[r2SCAN+rVV10] TaTe4 (P4/mcc), interstitial Co: binding energy of an extra cobalt atom to the host lattice = -0.81 eV, volume change on inserting one Co atom = 23.8 Å³, Co-induced change in net cell magnetic moment (one atom added) = 1.19 μB